With phonons alone in r2SCAN, at 300 K, we obtain for AsLiRu (P4/nmm) an electron MFP at 300 K from r²SCAN of 10.7 nm.
With phonons alone in r2SCAN, at 300 K, we obtain for scandium monohydride (ScH) (P4/nmm) an electron MFP at 300 K from r²SCAN of 3.8 nm.
With phonons alone in r2SCAN, at 300 K, we obtain for Ga2LaMg2 (I4/mmm) an electron MFP at 300 K from r²SCAN of 11.6 nm.
Calculations on CaNi3Zn2 (Cmmm) with phonons alone in r2SCAN, at 300 K yield an electron MFP at 300 K from r²SCAN of 13.4 nm.
With phonons alone in r2SCAN, at 300 K, we obtain for Mg3SrZn (P4/nmm) an electron MFP at 300 K from r²SCAN of 16.7 nm.
With phonons alone in r2SCAN, at 300 K, we obtain for PdSbTe (P2_13) an electron MFP at 300 K from r²SCAN of 7.8 nm.
With phonons alone in r2SCAN, at 300 K, we obtain for Al2Ge2Sr3 (Immm) an electron MFP at 300 K from r²SCAN of 7.7 nm.
With phonons alone in r2SCAN, at 300 K, we obtain for PdSbSr (P-6m2) an electron MFP at 300 K from r²SCAN of 7.8 nm.
With phonons alone in r2SCAN, at 300 K, we obtain for B2 RhY (Pm-3m) an electron MFP at 300 K from r²SCAN of 28.4 nm.
With phonons alone in r2SCAN, at 300 K, we obtain for MgOsSc2 (P4/mmm) an electron MFP at 300 K from r²SCAN of 15.8 nm.
With phonons alone in r2SCAN, at 300 K, we obtain for HfSSi (P4/nmm) an electron MFP at 300 K from r²SCAN of 28.0 nm.
Calculations on BBeMo (P6_3/mmc) with phonons alone in r2SCAN, at 300 K yield an electron MFP at 300 K from r²SCAN of 10.0 nm.
With phonons alone in r2SCAN, at 300 K, we obtain for AsSi3Th4 (Pm-3m) an electron MFP at 300 K from r²SCAN of 9.2 nm.
With phonons alone in r2SCAN, at 300 K, we obtain for CaPd3Tl2 (P6mm) an electron MFP at 300 K from r²SCAN of 21.8 nm.
Calculations on TiSiS (P4/nmm) with phonons alone in r2SCAN, at 300 K yield an electron MFP at 300 K from r²SCAN of 14.1 nm.
Calculations on WN (Pm-3m) with phonons alone in r2SCAN, at 300 K yield an electron MFP at 300 K from r²SCAN of 6.6 nm.
Calculations on AsGe2Ni3Pd3 (P-62m) with phonons alone in r2SCAN, at 300 K yield an electron MFP at 300 K from r²SCAN of 16.4 nm.
Calculations on H2PdSr (P4/mbm) with phonons alone in r2SCAN, at 300 K yield an electron MFP at 300 K from r²SCAN of 18.2 nm.
With phonons alone in r2SCAN, at 300 K, we obtain for BeCu2 (I4/mmm) an electron MFP at 300 K from r²SCAN of 18.5 nm.
With phonons alone in r2SCAN, at 300 K, we obtain for α-Ta2C (P-3m1) an electron MFP at 300 K from r²SCAN of 17.7 nm.
With phonons alone in r2SCAN, at 300 K, we obtain for MgTiB4 (P6/mmm) an electron MFP at 300 K from r²SCAN of 29.7 nm.
Calculations on InPd3S2Sn (R-3m) with phonons alone in r2SCAN, at 300 K yield an electron MFP at 300 K from r²SCAN of 4.0 nm.